First-principles data

NdAuIn<sub>3</sub> [I4mm, #107] by PET-OMat-S (machine-learned potential) (remark: without LO-TO splitting) -> top zone-centre optical mode 186 cm-1
Cs<sub>2</sub>CaCdBr<sub>6</sub> [P-3m1, #164] by r2SCAN+rVV10 -> effective hole mass parallel to the ab plane 1.6 mₑ, m<sub>h</sub>* along c 33 mₑ
Ta2Si [P-3m1], -2% biaxial strain in the (10-10) plane by HISS -> minimum optical phonon frequency ω<sub>min</sub> at the Γ point (imaginary modes negative) 127.0 cm-1
CaAgSb [Pnma, #62] by r2SCAN -> high-frequency dielectric constant 13.8, ionic part of the relative permittivity 6.44, index of refraction 3.72, linear birefringence 0.196, below-gap reflectance 0.332, electronic polarizability α<sub>e</sub> 14.5 Å³ per formula unit
CaZn<sub>2</sub>SeO<sub>6</sub> [R3, #146] by r2SCAN -> minimum optical phonon frequency ω<sub>min</sub> at the Γ point (imaginary modes negative) 102.1 cm-1, ⟨ε<sub>∞</sub>⟩ 3.974, isotropically averaged refractive index n(λ → ∞) 1.994, optical birefringence (extraordinary minus ordinary) -0.042
AuGeP [C2, #5] by HSE06 + spin-orbit coupling -> largest principal value of the undoped σ/τ tensor at 300 K 4.3e-05 ×10¹⁸ per Ω m s, largest principal value of the undoped σ/τ tensor at 600 K 0.037 ×10¹⁸ per Ω m s, largest principal value of the undoped σ/τ tensor at 900 K 0.50 ×10¹⁸ per Ω m s, relaxation-time-normalized conductivity at 300 K (undoped, second-highest principal value) 1.6e-05 ×10¹⁸ per Ω m s, relaxation-time-normalized conductivity at 600 K (undoped, second-highest principal value) 0.015 ×10¹⁸ per Ω m s, relaxation-time-normalized conductivity at 900 K (undoped, second-highest principal value) 0.21 ×10¹⁸ per Ω m s
W(110) bonded to NbC(001) (rock salt structure) by r2SCAN+rVV10 -> work of separation 3.96 J/m², min(W<sub>sep</sub>, 2γ_metal) 3.96 J/m², angle of contact 89 deg, interlayer distance at the interface 1.44 angstrom
C<sub>16</sub>H<sub>12</sub>Br<sub>2</sub>N<sub>4</sub>O [Fdd2, #43] by r2SCAN + spin-orbit coupling -> energy separation of the spin-split valence bands 3 meV, spin splitting of the conduction band 0.00 meV
SnGe2Se3 [P21/m] by r2SCAN+rVV10 -> energy above the convex hull 42 meV atom⁻¹, atomization energy per atom 3.56 eV atom⁻¹, density ρ 5.67 g/cm³, formation energy E<sub>f</sub> calculated with spin–orbit coupling (SOC) -0.274 eV atom⁻¹
Li<sub>4</sub>AgGe [Cmcm, #63] by r2SCAN -> position of the reflectivity dip 410 nm, reflectivity at the dip wavelength 44 %
Nb<sub>8</sub>V [I4/mmm, #139] by r2SCAN -> bulk modulus B 163 GPa
Li<sub>2</sub>MnRuO<sub>6</sub> [C2, #5] by HSE06 -> calculated E<sub>g</sub>^dir 1.60 eV
TaNbCSe2 [P3m1], sheet, 2 layers by rev-vdW-DF2 (remark: doubtful: the differences between the cells may be largely numerical noise or rounding) -> workfunction 5.20 eV
Cs2U2ZrSe6 [C2/m] by r2SCAN+rVV10 -> unsigned quadrupole coupling constant (QCC) of Zr 3.61 MHz, highest ν<sub>NQR</sub>(Zr) 1.02 MHz
Co5Si [C2/m] by r2SCAN -> avg. Bader vol. (Co) 10.8 Å3, avg. Bader vol. (Si) 10.8 Å3
K<sub>4</sub>NpPu<sub>3</sub>O<sub>8</sub> [R-3m, #166] by r2SCAN shifted to the HSE06 gap -> long-wavelength limit of the optical refractive index n<sub>∞</sub> 2.16, high-frequency dielectric constant 4.68, 589 nm refractive index 2.63, birefringence in the long-wavelength limit 0.334, birefringence Δn at 589 nm 0.839, lowest photon energy with direct absorption coefficient α<sub>dir</sub> ≥ 1 μm⁻¹ 2.01 eV